First-principles data

- GaSb, doped with 10^19 cm⁻³ Zn, grown at 700 °C with anion share 0: VASP (PBEsol with hybrid band edges) (remark: in holes, at the solubility limit) log10 doping limit (cm⁻³) 20.13
- GaAs, doped with 10^18.1 cm⁻³ Be, grown at 900 °C with anion share 0.5: VASP (PBEsol) (remark: in holes, at the solubility limit) log10 doping limit (cm⁻³) 20.77